Computed values

PbCd4Se5 (space group Imm2) by HSE06 hybrid DFT → volume of the unit cell (20 atoms) 619.0 Å³
ordered Ge0.875Si0.125 (space group Cmm2) by Tersoff (force field) → unit-cell volume 712.9 Å³, number of atoms in the cell 32, volume per atom 22.28 Å³
Th2CAs (space group R-3m) by r2SCAN meta-GGA → cell volume V (hexagonal axes, Z = 3) 277.3 Å³
ε-titanium monoxide by SevenNet-0 (machine-learned potential) → cell volume 63.43 Å³, number of atoms in the cell 6
TaRhSn (space group F-43m) by PET-OMAD-S (machine-learned potential) → cell volume V 228.7 Å³, number of atoms in the cell 12
Li2Pt3Si (space group R-3m) by r2SCAN meta-GGA → cell volume V (hexagonal axes, 18 atoms) 278.3 Å³
Mg3V2As3 (space group R32) by GGA-PBEsol → volume of the unit cell (hexagonal axes, 24 atoms) 404.3 Å³
Cd4S2SeTe (space group C2/m) by HSE06 hybrid DFT → unit cell volume 366.6 Å³, number of formula units Z 2
hexagonal Laves phase TaFe2 by EAM (force field) → conventional cell volume 156.4 Å³, number of formula units Z 4, volume per atom 13.03 Å³
CuGa5Se8 (space group P-42m) by r²SCAN+rVV10 → volume of the unit cell (14 atoms) 327.9 Å³
alpha-cristobalite-like carbon dioxide by r2SCAN meta-GGA → unit cell volume (12 atoms) 89.92 Å³
ordered InP0.6As0.4 (space group R3m) by GGA-PBEsol → volume of the conventional unit cell (hexagonal axes, 30 atoms) 795.1 Å³
POCl3 (space group Pmn21) by r²SCAN+D3(BJ) → unit cell volume 275.3 Å³, number of atoms in the cell 10
InGa2As3 (space group P63mc) by GGA-PBE → volume of the conventional unit cell 308.5 Å³, number of formula units Z 2, volume per atom 25.71 Å³
PaIr (space group Cmcm) by r2SCAN meta-GGA → unit cell volume 172.5 Å³, number of atoms in the cell 8, volume per atom 21.56 Å³
LaIr3 (space group R-3m) by HSE06 hybrid DFT → unit-cell volume (hexagonal axes) 659.2 Å³, number of formula units Z 9, volume per atom 18.31 Å³
pyrochlore calcium pyroniobate by r2SCAN meta-GGA → volume of the unit cell 1136 Å³, number of atoms in the cell 88, volume per atom 12.91 Å³
clathrate-I Ba4Au3Ge20 by LAK → volume of the unit cell 1346 Å³, number of atoms in the cell 54
Si (silicon) (space group P43212) by GGA-PBEsol → cell volume V 214.3 Å³, number of atoms in the cell 12
Ta2Au2Ge (space group Cmcm) by r2SCAN meta-GGA → conventional cell volume 344.8 Å³, number of atoms in the cell 20
Ta3B2S (space group P63/mmc) by MACE-MPA-0 (machine-learned potential) → unit cell volume (12 atoms) 158.2 Å³
ZrSnSe3 (space group R-3) by HSE06+D3 → unit cell volume (hexagonal axes) 793.2 Å³, number of formula units Z 6, volume per atom 26.44 Å³
MgPbP2 (space group I-42d) by r²SCAN+D3(BJ) → unit cell volume (Z = 4) 415.7 Å³
Sn15TaTe16 (space group R3m) by r²SCAN+rVV10 → conventional cell volume (hexagonal axes, Z = 3) 3006 Å³
TaNbMo2 (space group Cmm2) by MACE-MPA-0 (machine-learned potential) → volume of the conventional unit cell 135.6 Å³, number of formula units Z 2
Ba2EuGd4O9 (space group R3) by PBE+U → volume of the conventional unit cell (hexagonal axes, Z = 3) 850.1 Å³
LaBiSc2O6 (space group R32) by MACE-MPA-0 (machine-learned potential) → cell volume (hexagonal axes, 30 atoms) 407.3 Å³
Cu2InGaS4 (space group I-4) by r²SCANh → volume of the conventional unit cell 317.6 Å³, number of formula units Z 2
Ba2Al7Sn (space group P-4m2) by GGA-PBEsol → volume of the conventional unit cell (10 atoms) 238.4 Å³
Y2Fe8SiGe (space group Immm) by r2SCAN meta-GGA → cell volume 351.0 Å³, number of formula units Z 2, volume per atom 14.62 Å³
Ca6SiGeO2 (space group Fm-3m) by HSE06 hybrid DFT → unit cell volume 839.2 Å³, number of formula units Z 4
α-sodium iridate by optB86b-vdW → unit cell volume 272.9 Å³, number of formula units Z 4, volume per atom 11.37 Å³